[r²SCAN] InPtSi (F-43m, No. 216): enthalpy of formation = -0.38 eV per atom
[HSE] RuMn3S6 (R-3), Ni substituting for Mn (site 1 of 2), 1 in 9 (remark: not the ground state; doubtful: it includes the strain energy of another functional's geometry): substitution energy = 0.68 eV
[r²SCAN] Nb3Rh4In (Pmma): niobium 4d density of states at the Fermi energy per eV per niobium atom = 0.99, rhodium 4d density of states at the Fermi energy per eV per rhodium atom = 0.42, indium 5s density of states at the Fermi energy per eV per indium atom = 0.018, indium 5p density of states at the Fermi energy per eV per indium atom = 0.25
[r²SCAN+U] F6In2Mn (P-1, No. 2), 300 K: κL ∥ a (within one 100 nm grain) = 1.4 W/m-K, lattice thermal conductivity κL of an individual 100 nm crystallite along the b axis = 1.6 W/m-K, phonon thermal conductivity in the c direction inside one 100 nm grain = 1.7 W/m-K
[r²SCAN] Fe3Mn2NiSi2 (P42/nnm, No. 134) (remark: the magnetic order is undecided): largest atomic magnetic moment = 2.88 μ_B, magnetization = 0.90 T, magnitude of the spin polarization at the Fermi level = 68 %, energy change from FM to the most stable non-FM ordering = -7 meV per magnetic atom
[r²SCAN+rVV10 with HSE06 band edges] AgP2ScSe6 (P-31c, No. 163), Cl_Se defect, at the chemical potential limit most favorable to the defect: defect formation energy of the +1 charge state for EF at the valence band edge = 0.55 eV, defect formation energy of the 0 charge state for EF at the valence band edge = 1.38 eV, defect formation energy of the -1 charge state for EF at the valence band edge = 2.42 eV
[r²SCAN] Ge3NiPr (Cmmm, No. 65): resistivity–mean free path product along the worst axis = 54.7 ×10⁻¹⁶ Ω m²
[r²SCAN+U+rVV10] Fe(SO4)2 (C2/m): charge-current spin polarization Pj = -100 %
[HSE] Na2RbS4Sb (I-42m, No. 121): theoretical minimum direct band gap = 3.52 eV, theoretical E_gap with SO coupling = 3.51 eV, theoretical minimum vertical band gap in the presence of SOC = 3.51 eV
[r²SCAN+U and HSE06] GdH3NiO7S (Pnma, No. 62): band center of the strongest IR absorption = 1089 cm⁻¹, IIR of the strongest band = 1024 km/mol, sum of infrared (IR) band intensities = 8654 km/mol, frequency of the highest polar LO mode = 3637 cm⁻¹
[r²SCAN] AgLaOSb (P4/nmm, No. 129): reflectance at 450 nm = 31 %, reflectance at 550 nm = 18 %, reflectance at 633 nm = 12 %, reflectance at 650 nm = 22 %
[DD-RSH-CAM] Ba(OH)Br (Pnma), N on O's site: trap level Et − Ev (0/-1) = 4.72 eV, trap depth Ec − Et (0/-1) = 2.82 eV
[r²SCAN] Ag2Au6Sn (C2/m, No. 12): nearest-neighbour bond length d(Ag–Au) = 2.85 Å, nearest-neighbour bond length d(Au–Sn) = 2.87 Å
[r²SCAN+rVV10] cubic LaSe(100)/cubic TiN(100) junction: work of separation = 1.19 J m-2, shortest interatomic distance across the interface = 2.65 Å, contact potential difference (CPD) = -0.417 eV
[r²SCAN] Ba5Ga5Si (P-6m2): barium 5d density of states at the Fermi energy per eV per barium atom = 0.40, gallium 4s density of states at the Fermi energy per eV per gallium atom = 0.019, gallium 4p density of states at the Fermi energy per eV per gallium atom = 0.43, silicon 3p density of states at the Fermi energy per eV per silicon atom = 0.32
[r²SCAN+rVV10] Ag2CeLaSb4 (P4mm, No. 99): magnitude of the Ce spin magnetic moment with spin-orbit coupling = 0.83 μ_B, total spin magnetic moment with spin-orbit coupling = 0.73 μB per formula unit
[r²SCAN] YMgSn (Pnma): resistivity–mean free path product along the worst axis = 39.8 ×10⁻¹⁶ Ω m², charge-current spin polarization Pj = 14 %
[r²SCAN, of the electrons alone, at long wavelengths] pyrochlore KTO: birefringence Δn = 0.000, optical index n = 2.009 [lab value: KTaO3 (phase not stated): refractive index = 2.24 (paraelectric cubic phase)]
[r²SCAN] Mg2CuGa6 (C2/m): real part ε1 of the complex permittivity for 633 nm light = -28, absorptive part ε2 of the complex permittivity for 633 nm light = 26
[MACE-MPA-0 (machine-learned potential)] Pd5TeV (P4/mmm, No. 123): compression modulus = 109 GPa
[HISS+SOC] (110)-oriented C2Ge3 surface (Imm2, No. 44), thickness t = 8.1 Å: theoretical band gap Eg = 0.59 eV
[SevenNet-0 (machine-learned potential)] CORu2 (I41/amd, No. 141): lowest zone-center optical phonon frequency (negative if imaginary) = -415.0 cm⁻¹
[r²SCAN] BRu2V (P21/m, No. 11): mass density = 9.71 g/cm³, energy relative to competing phases = 50 meV atom⁻¹, crystal binding energy relative to isolated atoms = 6.27 eV per atom
[r²SCAN] InRh2Sc (Fm-3m, No. 225): In 5p PDOS per atom integrated over occupied states = 2.2, band center ε_5p − EF of occupied In states = -3.52 eV
[r²SCAN] AlCoLiV (F-43m, No. 216), (001) biaxial strain, ε = +2.4%: lowest zone-center optical phonon frequency (negative if imaginary) = 217.9 cm⁻¹
[r²SCAN] pyrite-type MgSe2 (Pa-3): electron density-of-states effective mass = 3.1 m_e, effective density of states at the conduction band edge at 300 K = 1.4e+20 per cm³, ΔE to next CB = 0.17 eV, effective mass (holes) = 0.86 m_e, valence band DOS mass = 3.9 m_e, Nv at 300 K = 1.9e+20 per cm³
[r²SCAN+U, by a search for non-collinear orders] Al2Li3MnNbO7 (P3m1, No. 156): M_tot (noncollinear) = 0.00 μB per formula unit
[r²SCAN+rVV10 shifted to the HSE06 gap] C30H22N2S6 (P-1, No. 2): theoretical onset energy in excess of the band gap Eg = 0.01 eV, photon energy hν at the 10 per micron onset of direct absorption = 1.63 eV, coefficient of direct absorption for 589 nm light = 3.9 per μm, maximum theoretical PV efficiency for a 0.5-micrometer-thick absorber (direct absorption only) = 14.8 %
[r²SCAN+DMFT at 600 K with a fixed double counting, paramagnetic] SiTaTi (Fddd, No. 70): paramagnetic DMFT band gap = 0.0 eV, ratio of the DMFT effective mass to the band mass = 1.11, instantaneous on-site magnetic moment m_inst (DMFT) = 1.602 μ_B, long-lived local magnetic moment (DMFT) = 0.09 μ_B
[HSE] B2 ruthenium aluminide (Pm-3m, No. 221), uniaxial [111] strain of -3%: D(E) averaged from about 0.2 eV below to about 0.2 eV above EF = 0.617 states/eV per atom, mean Fermi velocity ⟨vF⟩ = 6.780 10⁵ m/s, energy difference ΔE with respect to the unstrained lattice = 14.82 meV atom⁻¹, longitudinal stress in uniaxial tension (+) or compression (−) = -12.22 GPa
[r²SCAN+rVV10 shifted to the HSE06 gap] AlI4LiO12 (P-1, No. 2): principal refractive index at 589 nm (39° from a) = 1.98, refractive index (589 nm, 39° from c) = 2.07, 589 nm refractive index along an indicatrix axis inclined at 5° to b = 2.18
[r²SCAN] (010)-oriented NTa3Zn surface (Cmcm, No. 63), terminated by Zn over 2 Ta: mean tensile surface stress (τ11 + τ22)/2 = 3.7 N/m